CuNbO3 [C2/m], neutral Nb vacancy, site 4h at 0 0.2 0.5, Nb-rich / r2SCAN / change in total magnetic moment 5 μ_B
CoAs2O6 [P-31m], neutral Co vacancy, Co-rich / r²SCAN+U / change in total magnetic moment 5 μ_B
Ni2SiO4 [Fd-3m], neutral O vacancy, O-rich / r²SCAN+U / change in total magnetic moment 0.0 μ_B
SrCo2(PO4)2 [#2], neutral Co vacancy defect, 2i, frac. coords. 0.38 0.11 0.41, μ_Co at the Co-rich limit / r²SCAN+U / change in total magnetic moment 3 μ_B